Within r2SCAN meta-GGA, NeBe3AlF9 in R32 is found to have a magnetic moment of 0.00 μB per formula unit.

PbC$_{4}$O$_{4}$ in I4/mcm was studied in r2SCAN+rVV10, where its magnetic moment equals 0.00 μB per formula unit.

FeNiPt in Cc was studied in r2SCAN meta-GGA, where its magnetic moment equals 4.16 μB per formula unit.

Within r2SCAN meta-GGA, SrCuMg(PO4)2 in P-1 is found to have a magnetic moment of 0.00 μB per formula unit.